DFT results

hexagonal indium mononitride by HSE => calculated least direct gap 0.71 eV [expt.: band gap = 0.7 eV (300 K, direct)]
TcMg2NaN4 in Pmn21 by HSE => calculated least direct gap 3.09 eV, calculated band gap with spin-orbit coupling 3.07 eV
Ta2CuAgO6 in C2/m by HSE => calculated least direct gap 3.56 eV, calculated band gap with spin-orbit coupling 3.44 eV, density 7.29 g/cm³, energy above competing phases 45 meV/atom
delafossite copper indium oxide by HSE => calculated least direct gap 2.68 eV
FePaP2O8 in P-1 by r²SCAN+U => calculated least direct gap 0.91 eV, calculated band gap with spin-orbit coupling 0.83 eV
ScBi3O6 in P21/c by HSE => calculated least direct gap 3.45 eV, calculated band gap with spin-orbit coupling 2.95 eV, calculated least direct gap with spin-orbit coupling 3.07 eV
stibioclaudetite (SbAsO3) in P21/c by HSE => calculated least direct gap 4.59 eV
C12H18NiO4 in P-1 by HSE => calculated least direct gap 3.71 eV, calculated band gap with spin-orbit coupling 3.64 eV